Simulation summary

- V3ZnCu (space group I4mm): MS-B86bl calculated band-gap energy 0.00 eV
- ordered GaTe0.75Se0.25 (space group Pm), shear strain of +4.5% between the [100] and [010] directions: RS-DDH calculated band-gap energy 1.01 eV